Computed values

RbAgSe (space group P4/nmm)
functional: SG4
volume of the unit cell (Z = 2): 163.1 Å³

hexagonal Zn₆Au₄Ca (space group P6̄m2, hexagonal)
functional: r2SCAN
volume of the unit cell: 195.2 Å³
number of formula units Z: 1
volume per atom: 17.75 Å³

tetragonal ZnHg₃Se₄ (space group I4̄2m, tetragonal)
functional: r2SCAN
volume of the unit cell: 441.9 Å³
number of formula units Z: 2

2H-CrS₂
functional: HSE06+D3
volume of the unit cell (Z = 2): 97.86 Å³
volume per atom: 16.31 Å³

PbHfS3 (space group R3m)
functional: PBEsol
volume of the unit cell (hexagonal axes, Z = 3): 374.2 Å³

monoclinic ZrScSrN₃ (space group P2₁/m, monoclinic)
functional: r2SCAN
volume of the unit cell: 965.5 Å³
number of atoms in the cell: 72
volume per atom: 13.41 Å³

trigonal BiGeSbO₆ (space group P312, trigonal)
functional: HSE06
volume of the unit cell: 114.3 Å³
number of atoms in the cell: 9

tetragonal Pt₃Ti₃Ge₂Si (space group I4̄m2, tetragonal)
functional: PBE
volume of the unit cell (Z = 2): 317.4 Å³

ScHf2C3 (space group P-3m1)
functional: r2SCAN
volume of the unit cell (Z = 1): 75.54 Å³
volume per atom: 12.59 Å³

orthorhombic Nb₂TiHf₂C₂N₃ (space group Imm2, orthorhombic)
functional: PBEsol
volume of the unit cell: 217.8 Å³
number of formula units Z: 2

tetragonal Sr₂GeO₄ (space group I4/mmm, tetragonal)
functional: PBEsol
volume of the unit cell (Z = 2): 180.4 Å³

tetragonal GeSn₄SeTe₄ (space group I4mm, tetragonal)
functional: PBEsol
volume of the unit cell: 583.3 Å³
number of formula units Z: 2

CaZr2Pd2 (space group I4/mmm)
functional: PET-OMAD-S (machine-learned potential)
volume of the unit cell: 226.2 Å³
number of atoms in the cell: 10
volume per atom: 22.62 Å³

cubic RuScSr₂O₆ (space group Fm3̄m, cubic)
functional: HSE06
remark: not the ground state
volume of the unit cell (40 atoms): 505.2 Å³

monoclinic TaTe₂ (space group C2/m, monoclinic)
functional: r2SCAN+D3(BJ)
volume of the unit cell: 477.5 Å³
number of formula units Z: 6

monoclinic AlHTe (space group P2₁, monoclinic)
functional: r2SCAN+rVV10
volume of the unit cell: 126.4 Å³
number of formula units Z: 2